high-cristobalite AlPO4 by HSE06 hybrid DFT -> cell volume 417.5 Å³, number of formula units Z 4, volume per atom 17.40 Å³
K2CuIrH6 in P-3m1, trigonal by r2SCAN meta-GGA -> conventional cell volume 138.2 Å³, number of atoms in the cell 10
HfNbN in P4/nmm by PET-OMat-S (machine-learned potential) -> volume of the conventional unit cell (6 atoms) 85.45 Å³
PtNi2GeSi2 in Pmm2, orthorhombic by PET-OMat-S (machine-learned potential) -> unit cell volume 160.2 Å³, number of atoms in the cell 12
beta-Si3N4 by DFT (PBEsol) -> unit-cell volume 146.7 Å³, number of formula units Z 2
MgLaMn2Al in F222 by PET-OMat-S (machine-learned potential) (remark: doubtful: it relaxed to a cell whose proportions differ from the given one's by over 8%) -> unit cell volume 418.3 Å³, number of atoms in the cell 20
TaIrAl in Imma, orthorhombic by HSEsol -> volume of the conventional unit cell (12 atoms) 179.3 Å³
HfGe in Cmcm by r2SCAN meta-GGA -> unit cell volume 144.9 Å³, number of formula units Z 4
Hf2TiGe2 in P4/mbm by PET-OMat-S (machine-learned potential) -> volume of the conventional unit cell 180.8 Å³, number of atoms in the cell 10, volume per atom 18.08 Å³
ordered Mg0.8Hg0.2O in I4/m, tetragonal by DFT (PBEsol) -> volume of the unit cell (20 atoms) 210.1 Å³
ZrGa2-type TiAl2 by EAM (force field) -> volume of the unit cell 205.5 Å³, number of formula units Z 4
CsCl-type RbI by r2SCAN meta-GGA -> cell volume V (Z = 1) 87.11 Å³, volume per atom 43.56 Å³
Al2In2N2PAs in P1, triclinic by SCAN+rVV10 -> unit-cell volume 138.8 Å³, number of atoms in the cell 8
ordered CaCu2Se1.5S0.5 in Cm, monoclinic by DFT (PBEsol) -> cell volume (20 atoms) 365.5 Å³
Nb2SnC MAX phase by r2SCAN meta-GGA -> cell volume 127.3 Å³, number of atoms in the cell 8, volume per atom 15.91 Å³
HfIr3B in Pm-3m by r2SCAN meta-GGA -> cell volume V 70.80 Å³, number of atoms in the cell 5, volume per atom 14.16 Å³
LaMnRuSi2 in I-4m2, tetragonal by PET-OMat-S (machine-learned potential) -> conventional cell volume 176.4 Å³, number of atoms in the cell 10, volume per atom 17.64 Å³
Cd5S4Se in R3m by DFT (PBE) -> unit cell volume (hexagonal axes, 30 atoms) 804.3 Å³, volume per atom 26.81 Å³
Sc3CoBi in P2_1/m, monoclinic by r2SCAN meta-GGA -> cell volume V (Z = 2) 217.7 Å³
Na2LaSbTe3S in Pm by HSE06 hybrid DFT -> conventional cell volume (Z = 1) 251.4 Å³
Mg2B in R-3m, rhombohedral by r2SCAN+D3(BJ) -> cell volume V (hexagonal axes) 278.8 Å³, number of formula units Z 6
4H-Ge by GFN1-xTB (tight binding) -> unit cell volume 195.0 Å³, number of atoms in the cell 8, volume per atom 24.38 Å³
BiRuAl2O6 in R3, rhombohedral by DFT (PBEsol) -> volume of the conventional unit cell (hexagonal axes, Z = 3) 313.3 Å³, volume per atom 10.44 Å³
W2VS5Te in P3m1 by HSE06+D3(BJ) -> unit-cell volume (9 atoms) 158.1 Å³
CsRbP2F8 in C2, monoclinic by DFT (PBEsol) -> volume of the conventional unit cell 473.9 Å³, number of formula units Z 2, volume per atom 19.75 Å³
V2C in Fd-3m, cubic by GFN1-xTB (tight binding) -> conventional cell volume (48 atoms) 522.7 Å³
TaRuCoNi in F-43m, cubic by DFT (PBEsol) -> conventional cell volume 209.9 Å³, number of atoms in the cell 16, volume per atom 13.12 Å³
Ti2Si2MoC5 in R3m by PET-MAD-S 1.6 (machine-learned potential) -> conventional cell volume (hexagonal axes) 358.4 Å³, number of formula units Z 3
ZnTiO3 in Pnma by rigid-ion Morse (force field) -> cell volume V 199.9 Å³, number of atoms in the cell 20
Hf5Ti2N8 in C2/m, monoclinic by r2SCAN meta-GGA -> conventional cell volume (Z = 2) 346.5 Å³
HfZr3S8 in Cmmm, orthorhombic by SevenNet-0 (machine-learned potential) -> volume of the conventional unit cell 490.3 Å³, number of formula units Z 2
Zr3SnO8 in P2, monoclinic by HSE06 hybrid DFT -> cell volume 146.9 Å³, number of formula units Z 1